When hexagonal CsSb4O6Cl (P6/mmm, No. 191) is calculated with r2SCAN + spin-orbit coupling, the valence spin splitting is 0.00 meV, the valence spin splitting coefficient α is 0.00 eV Å, the conduction spin splitting is 0.00 meV and the conduction spin splitting coefficient α is 0.00 eV Å.
When rhombohedral Tl2ZnGeCl6 (R-3, No. 148) is calculated with r2SCAN + spin-orbit coupling, the valence spin splitting is 0.00 meV, the valence spin splitting coefficient α is 0.00 eV Å, the conduction spin splitting is 0.00 meV and the conduction spin splitting coefficient α is 0.00 eV Å.
We ran r2SCAN + spin-orbit coupling on Rb4SnSiS6 (Cm) and found that its valence spin splitting is 0.00 meV and its conduction spin splitting is 0.00 meV.
When triclinic CaCO3 (calcium carbonate) (P-1, No. 2) is calculated with r2SCAN + spin-orbit coupling, the valence spin splitting is 0.00 meV, the valence spin splitting coefficient α is 0.00 eV Å, the conduction spin splitting is 0.00 meV and the conduction spin splitting coefficient α is 0.00 eV Å.